Within DFT-r2SCAN, VRh4Zn3 in Pmmm is found to have a shortest V–Rh bond length of 2.49 angstrom and a shortest Rh–Zn bond length of 2.56 angstrom. Within DFT-r2SCAN, Ba6Rh2Se in Pnnm, No. 58 is found to have a shortest Ba–Rh bond length of 3.06 angstrom and a shortest Ba–Se bond length of 3.21 angstrom. MoNiB in Pnma, No. 62 was studied in DFT-r2SCAN, where its shortest Ni–B bond length equals 2.09 angstrom and its shortest Mo–B bond length equals 2.38 angstrom. Within DFT-r2SCAN, YRhIr2B2 in Cmmm, No. 65 is found to have a shortest Ir–B bond length of 2.21 angstrom, a shortest Rh–B bond length of 2.21 angstrom and a shortest Y–B bond length of 3.12 angstrom.